Computed values

Task: estimate the DFT-r2SCAN result for tetragonal Pd6AlBi (space group P4/mmm).
Answer: field gradient Vzz (Al) -0.19 ×10²¹ V/m², field gradient's asymmetry (Al) 0.00, quadrupole coupling size (Al) 0.681 MHz, highest NQR line (Al) 0.204 MHz, field gradient Vzz (Bi) 9.17 ×10²¹ V/m² and field gradient's asymmetry (Bi) 0.00

Q: What does DFT-r2SCAN give for monoclinic GdO2 (space group C2/m) (absolute temperature 300 K)?
A: The frequency below which heat is carried in 100 nm grains (50%) is 94 cm-1 and the frequency below which heat is carried in 100 nm grains (90%) is 199 cm-1.